Calculated properties

ordered Sn0.5Ge0.5Te0.5S0.5 in R3m, #160 | HSE06 with spin-orbit coupling | Rashba contribution to the spin texture at the valence band edge (HSE06): 100 %
Sc2HfN3 in P-3m1, #164 | DFT (r2SCAN) | avg. Bader vol. (Sc): 8.8 Å³ | avg. Bader vol. (Hf): 10.8 Å³ | avg. Bader vol. (N): 13.4 Å³
CaY2Te4 in P2/m | HSE06 + spin-orbit coupling | σ/τ in the direction of maximum conductivity at zero doping and T = 600 K: 0.00076 ×10¹⁸ per Ω m s | σ/τ in the direction of maximum conductivity at zero doping and T = 900 K: 0.028 ×10¹⁸ per Ω m s | electrical conductivity divided by relaxation time (undoped, second-best conducting axis, 600 K): 0.00061 ×10¹⁸ per Ω m s | electrical conductivity divided by relaxation time (undoped, second-best conducting axis, 900 K): 0.022 ×10¹⁸ per Ω m s | smallest eigenvalue of the σ/τ tensor at zero doping and 600 K: 0.00030 ×10¹⁸ per Ω m s | smallest eigenvalue of the σ/τ tensor at zero doping and 900 K: 0.013 ×10¹⁸ per Ω m s
a-Sc0.5Si0.5O1.27N0.32 on a GaN substrate | dielectric-dependent PBE0 (remark: a learned potential made the glass) | theoretical insulator bandgap Eg: 5.877 eV
InGeS3 in P-31m, #162, (2-1-15)-oriented surface, terminated by Ge0.5S1.5 (out of InGeS3), with InGe0.5S1.5 (out of InGeS3) and InGeS3 beneath, from the bulk band edges | r2SCAN+rVV10 | E_vac − E_VBM: 6.28 eV
Ba2MnCl6 in P2_1/c, #14 | hybrid DFT (HSE06) | theoretical Eg^dir: 5.18 eV
B-type Sc2O3 in C2/m, #12, Sc_{i} defect | r2SCAN with HSE06 band edges | number of unpaired spins in charge state +3: 0.00 | number of unpaired spins in charge state +2: 1 | number of unpaired spins in charge state +1: 2 | number of unpaired spins in charge state 0: 3
BaSbO2Cl in Cmcm, #63, V_{O} defect | r2SCAN with HSE06 band edges (remark: further charges may be stable) | PL FWHM (300 K, electron capture, initial charge +2): 0.64 eV
LiHf3Te6 in P-3m1 | optB86b-vdW | net spin moment: 0.00 μB/atom
YAu2ZnAl2 in P-3m1, #164 | DFT (r2SCAN) | density of states at the Fermi level with spin-orbit coupling: 0.42 per eV per atom
V4CrFe in C2/m, #12 | DFT (r2SCAN) | elastic tensor component C46: 0.5 GPa
SrPdF5 in C2/c, #15 | DFT (r2SCAN) | electron DOS mass mde: 4.8 mₑ | 300 K effective density of conduction-band states NC: 2.6e+20 per cm³ | CB1–CB2 separation within the CBM spin channel: 0.06 eV | hole effective mass mh*: 0.93 mₑ | valence-band density-of-states effective mass: 5.0 mₑ | hole effective density of states (Nv) at 300 K: 2.8e+20 per cm³